DFT results

| crystal | space group | system | theory | result |
|---|---|---|---|---|
| barium cadmium antimonide (Ba₂Cd₂Sb₃) | C2/m | - | r2SCAN+rVV10 | S_vib at 50 K 65.1 J/(mol K); S_vib at 100 K 154.0 J/(mol K); S_vib at 200 K 264.6 J/(mol K); S_vib at 298 K 332.5 J/(mol K); S_vib at 600 K 453.6 J/(mol K); S_vib at 1000 K 542.5 J/(mol K) |
| BaNiC2 | Amm2 | - | DFT (r2SCAN) | S_vib at 50 K 9.2 J/(mol K); S_vib at 100 K 29.6 J/(mol K); S_vib at 200 K 67.2 J/(mol K); S_vib at 298 K 96.0 J/(mol K); S_vib at 600 K 155.6 J/(mol K); S_vib at 1000 K 203.2 J/(mol K) |
| silver fluoride (Ag₃F) | P2₁/m | - | DFT (r2SCAN) | energy above hull (E_hull) 59 meV/atom; cohesive energy 2.95 eV/atom; total DOS at the Fermi energy 0.17 per eV per atom; bare Sommerfeld coefficient 1.60 mJ/(mol K²); mass density 9.19 g/cm3 |
| calcium cobalt germanide (CaCo₂Ge₂) | I4/mmm | on the lattice of CaCo2Sn2 | PBEsol+DMFT | Sommerfeld coefficient 26.060 mJ/(mol K²) |